Simulation summary

PET-MAD-S 1.6 (machine-learned potential) predicts that Ir1 Pb1 (space group Cmcm, orthorhombic) has a cell volume of 169.1 Å³ and a number of formula units Z of 4.

SCAN+rVV10 predicts that S1 Sn1 Te1 (space group R-3m, rhombohedral) has a volume of the conventional unit cell (hexagonal axes) of 495.6 Å³, a number of atoms in the cell of 18 and a volume per atom of 27.54 Å³.

SevenNet-l3i5 (machine-learned potential) predicts that I6 In2 Rb1 Y1 (space group R3, rhombohedral) (remark: doubtful: it relaxed to a cell whose proportions differ from the given one's by over 8%) has a unit cell volume (hexagonal axes, 30 atoms) of 1665 Å³.

MACE-MPA-0 (machine-learned potential) gives As2 In5 N2 P1 (space group Imm2, orthorhombic) a unit-cell volume of 454.5 Å³ and a number of atoms in the cell of 20.

PET-OMat-S (machine-learned potential) predicts that NbIr3 (space group P63/mmc) has a volume of the unit cell (8 atoms) of 121.5 Å³.

DFT (PBEsol) predicts that Ag1 Ni1 Ti4 (space group P4/mmm, tetragonal) has a volume of the conventional unit cell (6 atoms) of 92.33 Å³.

SG4 gives As1 Ga2 In2 P2 Sb1 (space group P2, monoclinic) a volume of the conventional unit cell of 202.0 Å³ and a number of formula units Z of 1.

SevenNet-l3i5 (machine-learned potential) gives Cu2 La1 Sb4 Y1 (space group P4mm, tetragonal) a volume of the conventional unit cell (8 atoms) of 192.7 Å³ and a volume per atom of 24.09 Å³.

PET-MAD-S 1.6 (machine-learned potential) predicts that ZrWC (space group P3m1) has a cell volume (Z = 1) of 42.83 Å³.

DFT (r2SCAN) gives O5 Ta2 (space group Pmmn, orthorhombic) a volume of the conventional unit cell (Z = 2) of 193.5 Å³ and a volume per atom of 13.82 Å³.

DFT (r2SCAN) gives Cd2 Pb2 S3 Te1 (space group R3m, rhombohedral) a volume of the unit cell (hexagonal axes) of 763.2 Å³, a number of formula units Z of 3 and a volume per atom of 31.80 Å³.

DFT (r2SCAN) predicts that Co1 Cr1 Ge1 (space group P63/mmc, hexagonal) has a unit cell volume (6 atoms) of 74.88 Å³.